Simulation summary

Crystal, Symmetry, System, Theory, Remark, Result
monoclinic Ba2SrPbSe4, "P2/m, #10", -, r²SCAN+rVV10, -, energy above the ground-state hull 18 meV atom⁻¹; E_coh per atom 4.48 eV/atom; mass per unit volume 5.60 g/cm^3; ΔEf with SOC -1.916 eV/atom
ZrO2(210) (Pca2_1) with a WN(0001) (P-6m2) overlayer, -, -, r²SCAN+rVV10, this method failed a lab check: work of separation, ideal work of separation 2.29 J/m²
monoclinic Yb2CoRhO6, "C2/m, #12", -, r²SCAN+U shifted to the HSE06 gap, -, refractive index extrapolated to infinite wavelength 2.64; electronic contribution to the dielectric constant 6.95; optical constant n at 589 nm 3.09; long-wavelength Δn 0.174; birefringence value (Δn) at λ = 589 nm 0.431; direct absorption onset at α = 1 μm⁻¹ 2.48 eV
tetragonal Ni12P5, -, -, r²SCAN, -, real relative permittivity (n² − k²) at 633 nm -2.6; imaginary part of the dielectric function at 633 nm 18
V5W(PO4)6, P1, -, r²SCAN+U, -, magnitude of ms(W) with SOC 0.41 μB; net spin magnetisation including spin-orbit coupling 1.04 μB per formula unit
orthorhombic Na2CdPb, "Cmcm, #63", -, PET-MAD-S 1.6 (machine-learned potential), -, softest optical mode frequency at q = 0 (negative if unstable) 37.91 cm⁻¹
ZrOs2/diamond(100) contact, -, -, r²SCAN with HSE06 band edges, this method failed its lab check, n-type barrier height 3.72 eV; p-type barrier height 1.58 eV
Ca2MnPt3Ge4, P-4m2, -, r²SCAN, "metallic, and in good metals electrons carry most of the heat", K/G 3.40; longitudinal speed of sound 4.06 km/s; vt 1.87 km/s; mean sound speed 2.10 km/s; Debye temperature 235 K; theoretical minimum κL 0.61 W/mK
Cs3BSe3O12, P21/c, -, r²SCAN, -, n-type DOS effective mass 0.99 m₀; conduction-band effective DOS at 300 K 2.5e+19 per cm³; ΔE to next CB 0.09 eV; hole DOS mass mdh 17 m₀; valence-band effective DOS at 300 K 1.7e+21 per cm³; energy separation ΔE to the next valence band 0.00 eV
tetragonal ScMn2Si2, "I4/mmm, #139", -, r²SCAN+rVV10, -, volume 14.6 Å³/atom
Cu2ZnSiSSe3, P1, -, HSE06, -, calculated electronic band gap 2.21 eV
tetragonal Ge13C, "I-4m2, #119", -, rVV10, -, calculated electronic band gap 0.00 eV
tetragonal TiNiPtGa, "I-4m2, #119", -, r²SCAN, -, resistivity–mean free path product along the worst axis 78.6 ×10⁻¹⁶ Ω m²; transport spin polarization -6 %
monoclinic Sr2CaSnSe4, "P2/m, #10", n-type carriers, HSE06+SOC, -, "Seebeck coefficient (1e+18 cm⁻³ doping, 900 K) -653 μV K⁻¹; Seebeck coefficient (1e+19 cm⁻³ doping, 900 K) -456 μV K⁻¹; Seebeck coefficient (1e+20 cm⁻³ doping, 900 K) -269 μV K⁻¹; Seebeck coefficient (1e+21 cm⁻³ doping, 900 K) -111 μV K⁻¹"
tetragonal Sr2CuPd3P4, "P-4m2, #115", "(001) biaxial strain, ε = +3%", HSE06, -, calculated electronic band gap 0.00 eV
amorphous Ta0.2857O0.7143, -, "Br at an interstitial site (Br_i), arithmetic mean over sites", HSE06, this method failed its lab check; a learned potential made the glass, (0/+) thermodynamic transition level above the valence band edge 2.80 eV; (0/+) thermodynamic transition level below the conduction band edge 2.08 eV; (-/0) thermodynamic transition level above the valence band edge 1.98 eV; (-/0) thermodynamic transition level below the conduction band edge 2.90 eV; (-/+) thermodynamic transition level above the valence band edge 2.39 eV; (-/+) thermodynamic transition level below the conduction band edge 2.49 eV